Ti2CoZn in P4/mmm by r2SCAN -> unit-cell parameter a 3.013 Å, unit-cell parameter c 6.178 Å, density ρ 6.516 g/cc, mean nearest-neighbour (NN) spacing 2.601 Å
tetragonal Ge2 V2 Y1 in I4/mmm by r2SCAN -> reflectivity at 450 nm 48 %, reflectivity at 550 nm 52 %, reflectivity at 633 nm 53 %, reflectivity at 650 nm 54 %
tetragonal Ni2 Ru1 Y3 in P4/mmm, 99Ru Mössbauer spectrum by r2SCAN -> δ(Ru) relative to metallic Ru -0.10 mm/s, quadrupole coupling eQV_zz at the Ru site 0.29 mm/s, Vzz(Ru) 3.70 ×10²¹ V/m², (Vxx − Vyy)/Vzz at the Ru site 0.00
tetragonal C2 Ca1 Co2 Lu1 in P-4m2 by r2SCAN -> maximum local magnetic moment 1.45 μ_B, Js 0.00 T, magnitude of the spin polarization at the Fermi level 0.00 %, min(E_non-FM) − EFM -59 meV per magnetic atom
tetragonal Ac2 Ba1 Mn1 S5 in I4/mcm by r²SCAN+rVV10 -> energy separation to the next valence band of the same spin 0.00 eV
monoclinic Ga2 I4 In1 K1 in P2/m by r²SCAN+rVV10 -> E_hull 118 meV atom⁻¹, cohesive energy Ec 2.59 eV atom⁻¹, density ρ 4.35 g/cc, energy of formation including the spin-orbit interaction -0.647 eV atom⁻¹
tetragonal As1 Cl6 Na1 Rb2 in I4/m by r²SCAN+rVV10 -> magnitude of e²qQ/h at the Na site 0.658 MHz, highest ν_NQR(Na) 0.329 MHz, Vzz(As) 0.65 ×10²¹ V/m², (Vxx − Vyy)/Vzz at the As site 0.00, magnitude of e²qQ/h at the As site 4.92 MHz, highest ν_NQR(As) 2.46 MHz
monoclinic Bi3 Sb1 Sc5 Te1 in Cm by MACE-MPA-0 (machine-learned potential) -> transverse elastic wave velocity in the polycrystal 2.348 km/s, elastic-constant Debye temperature TD 259.5 K
monoclinic Ga1 Mo1 O5 Sr1 in C2/c by r²SCAN+U -> mean Mo spin moment together with the spin it induces in its surroundings 1 μ_B
CuBe2GaSe4 in I-42m, holes by r²SCAN + spin-orbit coupling -> peak thermoelectric power factor per relaxation time at 300 K for a thermopower magnitude of 100 μV/K or more 12 ×10¹⁰ W/(m K² s)
Cs2PdNp3O12 in R-3m by HSE06 -> calculated electronic band gap 2.65 eV
Cr2B3 in Cmcm by r²SCAN, with independent particles -> optical constant k of the film at 193 nm 1.91, real part of the film's complex refractive index at 193 nm 1.86
monoclinic Mn1 S5 Zn4 in Cm by r2SCAN -> E_hull 9 meV atom⁻¹, cohesive energy Ec 3.39 eV atom⁻¹, density ρ 3.97 g/cc
monoclinic Au1 Pt1 Sr2 in P21/m by r2SCAN -> platinum 5d occupation number per atom 9.5, occupied Pt 5d band centre relative to EF -2.56 eV, gold 5d occupation number per atom 9.8, occupied Au 5d band centre relative to EF -4.82 eV
Y4MgPdZn2 in R-3m by r2SCAN -> ρλ product along the least favorable axis 21.5 ×10⁻¹⁶ Ω m²
Na2CaWF8 in Pmmm by r²SCAN+U -> Js 0.16 T